{"compound": "NbSn₂Se₃S₃", "space_group": "R3, no. 146", "method": "PBEsol+DMFT", "electronic heat capacity coefficient γ [mJ/(mol K²)]": 4.869}
{"compound": "YSc2In2N5", "space_group": "C2/m", "method": "r2SCAN", "lowest optical phonon at the zone centre (negative if imaginary) [cm⁻¹]": 117.2, "mean linear thermal expansion coefficient at 300 K [10⁻⁶/K]": 9.000, "mean Grüneisen parameter at 300 K": 1.907, "heat capacity at constant pressure at 300 K [J/(mol K)]": 204.4, "entropy at 298.15 K [J/(mol K)]": 204.4}
{"compound": "BaSn2P2", "space_group": "R-3m", "method": "r2SCAN+rVV10", "energy above hull [meV/atom]": 6, "cohesive energy [eV/atom]": 3.86, "states at Fermi level [per eV per atom]": 0.014, "unenhanced Sommerfeld coefficient [mJ/(mol K²)]": 0.15, "density [g/cm³]": 5.30, "formation energy with spin-orbit coupling [eV/atom]": -0.608}
{"compound": "Mo₃VS₈", "space_group": "P6̄m2, no. 187", "system": "biaxial ε∥ = -0.75%, (0001) plane", "method": "PBEsol+DMFT", "electronic heat capacity coefficient γ [mJ/(mol K²)]": 11.74}
{"compound": "Ba₄YPd₃O₁₂", "space_group": "R3̄m, no. 166", "method": "r2SCAN", "energy above hull [meV/atom]": 6, "cohesive energy [eV/atom]": 4.96, "states at Fermi level [per eV per atom]": 0.44, "unenhanced Sommerfeld coefficient [mJ/(mol K²)]": 20.6, "density [g/cm³]": 6.47}
{"compound": "Ta₆S", "space_group": "P1̄, no. 2", "method": "r2SCAN", "energy above hull [meV/atom]": 0.0, "cohesive energy [eV/atom]": 7.56, "states at Fermi level [per eV per atom]": 0.50, "unenhanced Sommerfeld coefficient [mJ/(mol K²)]": 8.19, "density [g/cm³]": 15.18, "formation energy with spin-orbit coupling [eV/atom]": -0.332, "experimental value": "Ta6S (C2/c): density = 15.21 g/cm³ (directly measured density)"}
{"compound": "cubic CuSe₂", "method": "r2SCAN", "energy above hull [meV/atom]": 9, "cohesive energy [eV/atom]": 3.11, "states at Fermi level [per eV per atom]": 0.57, "unenhanced Sommerfeld coefficient [mJ/(mol K²)]": 4.02, "density [g/cm³]": 6.38}
{"compound": "ordered Mg₀.₅Zn₀.₅SnAs₂", "space_group": "I4̄, no. 82", "method": "a learned potential, quasi-harmonic to first order, at constant pressure, without any electrons' part, on a structure that the potential relaxed and DFT didn't", "heat capacity at constant pressure at 300 K by a learned potential [J/(mol K)]": 93.6}
{"compound": "HfSiC₂", "space_group": "P6₃mc, no. 186", "method": "r2SCAN", "entropy at 298.15 K [J/(mol K)]": 66.80}
{"compound": "Sc₆Co₃InGa₂", "space_group": "Cmmm, no. 65", "method": "PBEsol+DMFT", "electronic heat capacity coefficient γ [mJ/(mol K²)]": 31.90}
{"compound": "La3Ti4O12", "space_group": "Im-3", "method": "r2SCAN, harmonic, at constant volume", "harmonic heat capacity at 298 K by r2SCAN [J/(mol K)]": 376}
{"compound": "Co₃Ni₄", "space_group": "I4/mmm, no. 139", "system": "uniaxial strain ∥ [001]: +0.8%", "method": "PBEsol+DMFT", "electronic heat capacity coefficient γ [mJ/(mol K²)]": 137.76}